Computed values

## Mo5RuRhAl (No. 25)
r2SCAN meta-GGA results
V/N: 14.9 Å³/atom

## Al2CO (No. 115)
r2SCAN meta-GGA results
Al RMS displacement per axis at 0 K: 0.045 Å
C RMS displacement per axis at 0 K: 0.051 Å
O RMS displacement per axis at 0 K: 0.052 Å

## HfTaPdSb3 (I212121)
r2SCAN+SOC results
V/N: 21.2 Å³/atom

## NdWN3 (No. 33)
r2SCANh results
remark: 4f moments left out
total magnetic moment per atom: 0.00 μ_B/atom

## In4Sn3O12 (No. 1)
HSE06 hybrid DFT results
ion-clamped dielectric constant: 4.15
index of refraction (n): 2.04
refractive index anisotropy (Δn): 0.004
reflectance R (hν < Eg): 0.117
electronic polarizability volume: 28.3 Å³ per formula unit

## K2FeSe2 (No. 72)
HISS results
remark: doubtful: it relaxed to a cell whose proportions differ from the given one's by over 8%
total magnetic moment per atom: 0.80 μ_B/atom

## ordered PbS0.625Se0.375 (No. 6), neutral Vac_Se (site 3 of 3), cell size N_atoms = 32
r2SCAN+rVV10 results
total magnetic moment per cell: 0.000 Bohr magnetons
maximum atom-resolved spin moment: 0.000 Bohr magnetons

## SmPdP (P63/mmc)
r2SCAN meta-GGA results
occupation n_5d per Sm atom: 2.0
centroid of the occupied Sm 5d PDOS (EF = 0): -3.29 eV
occupation n_4d per Pd atom: 9.2
centroid of the occupied Pd 4d PDOS (EF = 0): -3.95 eV
occupation n_3p per P atom: 3.9
centroid of the occupied P 3p PDOS (EF = 0): -3.75 eV

## C10H12N6O4S2 (No. 2)
r2SCAN+rVV10 results
V/N: 10.0 Å³/atom

## Na2ReN3 (No. 36)
r2SCAN with spin–orbit coupling results
VB spin splitting: 2 meV
conduction-band spin splitting: 120 meV
CB spin-splitting coefficient α: 0.48 eV Å

## NbO(PO4) (No. 33), temp. 300 K
r2SCAN meta-GGA results
cubic-to-harmonic force ratio in percent at classical thermal displacements: 13
wave-like tunneling share of κL in percent: 53

## Bi3S4 (No. 166)
r2SCAN+D4 results
V/N: 26.4 Å³/atom

## ZnBeS2 (No. 33)
HSE06 hybrid DFT results
ion-clamped dielectric constant: 5.07
index of refraction (n): 2.25
refractive index anisotropy (Δn): 0.032
reflectance R (hν < Eg): 0.148
electronic polarizability volume: 9.24 Å³ per formula unit

## TiIrGe (Pnma), (001) surface, ending in Ti over Ge
r2SCAN meta-GGA results
mean in-plane tensile surface stress: 4.8 N/m

## Ag2CdGeS3Se (No. 8)
HSE06 hybrid DFT results
formation energy per atom: -0.43 eV/atom

## Bi2AsSe2 (No. 12)
DFT-LDA results
formation energy per atom: -0.18 eV/atom

## Ba4Nb3O12 (P63mc), (0001) surface, ending in Ba over 3 O and Nb and, on the other side, ending in Ba over 3 O
r2SCAN meta-GGA results
mean specific surface energy: 0.48 J/m^2
half the trace of the mean surface stress tensor (tensile positive): 0.2 N/m

## TaNbSn (No. 107), (100) surface plane, slab thickness = 7.0 Å
HSE06 hybrid DFT results
N(E) within ~0.2 eV of EF: 0.607 states/eV per atom

## beta-SeO2
r2SCAN meta-GGA results
index of refraction for a-polarized light: 2.161
refractive index for light polarized along the b axis: 1.968
refractive index nc (E ∥ c): 1.846
experimental value: SeO2 (P42/mbc): refractive index = 1.76 (at 589 nm, in the basal plane), refractive index = 1.76 (at 589 nm)

## Cs2Li2ZnF6 (No. 166)
r2SCAN meta-GGA results
formation energy per atom: -2.90 eV/atom

## Ba2LaTaO6 (No. 12), at a pressure of 2.5 GPa
PET-MAD-S 1.6 (machine-learned potential) results
wavenumber of the lowest-lying optical phonon at the Brillouin zone centre (negative if imaginary): 53.11 cm⁻¹

## MgMnW2O8 (No. 3), superlattice with a 1 + 1 repeat
HSE06 hybrid DFT results
remark: not the ground state
total magnetic moment per atom: 0.42 μ_B/atom

## YSc3Ga2 (No. 71)
r2SCAN meta-GGA results
Y 4d partial density of states at the Fermi level per eV per Y atom: 0.51
Sc 3d partial density of states at the Fermi level per eV per Sc atom: 0.69
Ga 4s partial density of states at the Fermi level per eV per Ga atom: 0.009
Ga 4p partial density of states at the Fermi level per eV per Ga atom: 0.16

## ZnIn3 (No. 62)
r2SCAN meta-GGA results
calculated band gap: 0.00 eV